Computed values

Mg(XeF₂)₂(AsF₆)₂ (space group Pbam, #55); r2SCAN and r2SCAN+rVV10; highest polar LO phonon frequency: 761 cm^-1
Sb₂O(SO₄)₂ (space group P4₁2₁2, #92); r2SCAN meta-GGA; highest polar LO phonon frequency: 1220 cm^-1
VP₄ (space group C2/c, #15); r2SCAN and PBEsol+U; highest polar LO phonon frequency: 465 cm^-1
RbCdBr3 (space group Pnma); r2SCAN and r2SCAN+rVV10; highest polar LO phonon frequency: 185 cm^-1
BaZr₃O₄F₆ (space group Fm3̄m, #225); r2SCAN meta-GGA; highest polar LO phonon frequency: 659 cm^-1
La₂MgO₂Se₂ (space group P4̄m2, #115); r2SCAN meta-GGA; highest polar LO phonon frequency: 544 cm^-1
wadeite-type Rb₂SnSi₃O₉; r2SCAN meta-GGA; highest polar LO phonon frequency: 1139 cm^-1
SiSeS (space group Ima2, #46); r2SCAN and r2SCAN+rVV10; highest polar LO phonon frequency: 589 cm^-1
fergusonite LuNbO4 (space group C2/c); r2SCAN meta-GGA; highest polar LO phonon frequency: 842 cm^-1
Ni₄Ta₂O₉ (space group P3̄c1, #165); r2SCAN+U and HSE06; highest polar LO phonon frequency: 786 cm^-1
Bi₂MnGaO₆ (space group P1, #1); r2SCAN+U and HSE06; highest polar LO phonon frequency: 682 cm^-1
NiFeO₃ (space group R3, #146); r2SCAN+U and HSE06; highest polar LO phonon frequency: 618 cm^-1
K₂SnO₃ (space group Pnma, #62); r2SCAN meta-GGA; highest polar LO phonon frequency: 713 cm^-1
CaAl2As2 (space group R-3m); r2SCAN meta-GGA; highest polar LO phonon frequency: 329 cm^-1
double perovskite Ba₂CoMoO₆; r2SCAN+U and HSE06; highest polar LO phonon frequency: 708 cm^-1
α-LiGaO2 (space group R-3m); r2SCAN meta-GGA; highest polar LO phonon frequency: 681 cm^-1